DFT results

At the r2SCAN+rVV10 level, Ti₃P (Cmcm) (partner: sapphire(0001)) shows a work of adhesion to a (0001) sapphire substrate from r2SCAN with rVV10 dispersion of 2.18 J m-2 and a r2SCAN+rVV10 ratio of work of adhesion on sapphire(0001) to work of cohesion of 0.43.